Computed values

formula & symmetry & case & functional & band gap by G0W0 from r2SCAN+U with spin-orbit coupling [eV] & splitting of the conduction edge between the spins by G0W0 from r2SCAN+U with spin-orbit coupling [eV] \\
\hline
tetragonal CuCr$_2$O$_4$ & #141 & start: r²SCAN+U & G0W0 from r2SCAN+U with spin-orbit coupling & 1.51 & 1.68 \\